Computed values

formula	symmetry	method	result
As4 Ba3 Si2	C2/c	r²SCAN+rVV10 shifted to the HSE06 gap	long-wavelength index of refraction 2.96; high-frequency dielectric constant 8.77; refractive index at a wavelength of 589 nm 3.51; optical birefringence (λ → ∞) 0.201; birefringence at a wavelength of 589 nm 0.140; energy at which direct absorption first reaches 1 per micrometre 1.62 eV
C₂₀H₁₈CdN₂O₁₀	P1̄	r²SCAN+rVV10 shifted to the HSE06 gap	long-wavelength index of refraction 1.77; high-frequency dielectric constant 3.14; refractive index at a wavelength of 589 nm 1.82; optical birefringence (λ → ∞) 0.259; birefringence at a wavelength of 589 nm 0.283; Abbe's number 20
In2IrO6	Pnnm	r²SCAN shifted to the HSE06 gap	long-wavelength index of refraction 2.62; high-frequency dielectric constant 6.84; refractive index at a wavelength of 589 nm 3.46; optical birefringence (λ → ∞) 0.710; birefringence at a wavelength of 589 nm 2.343; energy at which direct absorption first reaches 1 per micrometre 1.83 eV
NaTiVS4	Cm	r²SCAN shifted to the HSE06 gap	long-wavelength index of refraction 3.37; high-frequency dielectric constant 11.4; refractive index at a wavelength of 589 nm 2.59; optical birefringence (λ → ∞) 1.418; birefringence at a wavelength of 589 nm 1.249; energy at which direct absorption first reaches 1 per micrometre 1.09 eV